{"compound": "Ba13Au14Bi14", "space_group": "#147", "system": "compare: mixture", "method": "RPBE against the same mixture relaxed again", "ΔE_RPBE vs. competing-phase mixture [meV/atom]": 14}